tetragonal double perovskite barium yttrium tantalate, K_{Ba} center by DD-RSH-CAM (remark: further charges may be stable) -> transition level above valence band (+1/-1) 1.40 eV, transition level below conduction band (+1/-1) 4.92 eV
Ca2Mn2O2SSe [#1], Fe_{Mn} center (9-fold site), site fraction 1/8 by DFT-r2SCAN -> net spin moment of the cell 1 μB, largest spin moment on one atom 3.952 μB
Zr3TiTe8 [#166], at 1 GPa by r2SCAN+D3(BJ) (remark: doubtful) -> density of states within about 0.4 eV of the Fermi level 0.301 states/eV per atom
KScTeSe [#160] by DFT-HSE06 -> calculated least direct gap 2.37 eV, calculated band gap with spin-orbit coupling 1.36 eV, calculated least direct gap with spin-orbit coupling 2.09 eV
Eu2CmTaO6 [P21/c] by DFT-r2SCAN -> calculated least direct gap 0.78 eV, calculated band gap with spin-orbit coupling 0.15 eV
cubic Pd(110)/orthorhombic InS(100) stack by r2SCAN+rVV10 with HSE06 band edges (remark: this method failed a lab check: a barrier's change between two metals on one substrate) -> electron barrier 0.34 eV, hole barrier 1.54 eV
Hg2AgAlTe4 [#121] by DFT-r2SCAN -> calculated band gap 0.50 eV
C12H32Br2CoO10 [#2] by r2SCAN+rVV10 -> electron density of states mass 18 m_e, effective density of conduction states at 300 K 1.9e+21 per cm³, distance to the next conduction band of its spin 1.21 eV, hole density of states mass 15 m_e, effective density of valence states at 300 K 1.5e+21 per cm³, distance to the next valence band of its spin 0.03 eV
BiBr2Cl [#12] by r2SCAN+rVV10 -> energy above hull 13 meV/atom, cohesive energy 2.64 eV/atom, density 4.92 g/cm³, formation energy with spin-orbit coupling -0.841 eV/atom
C2/m HgCdO2(100) on P42/mnm SnO2(110) by r2SCAN+rVV10 -> work of separation 0.958 J/m², shortest distance across 2.10 Å, interface dipole -0.551 eV
α1-chromium(II) diphosphate by r2SCAN+U -> hole mass (along c) 21 m_e
GdFeO3-type BiRhO3 by r2SCAN + SOC (remark: The undoped crystal's own electrons and holes change the coefficient by 10 μV/K or more up to 10¹⁹ per cm³ at 600 K and up to 10²⁰ at 900 K, and the second set's often at heavier doping and lower temperature too. Those values, of which some even have their sign reversed, hang on the gap, and on giving electrons and holes the same relaxation time. r2SCAN usually makes a gap too narrow. HSE06 gives these bands a gap of 1.65 eV) -> undoped Seebeck coefficient (300 K) 66 μV/K, undoped Seebeck coefficient (600 K) -26 μV/K, undoped Seebeck coefficient (900 K) -68 μV/K